Calculated properties

Formula & Space group & Functional & Ferroelectric switching barrier (upper bound) [meV per atom] & Upper bound to the double-well depth of the polar distortion [meV per atom] & Intrinsic coercive field Ec (upper bound) [MV/cm] & Energy of the nonpolar reference structure relative to the polar phase [meV per atom] \\
\hline
Mo2CaO7 & P21 & r2SCAN & 26.5 & 10.3 & 170 & 10.3 \\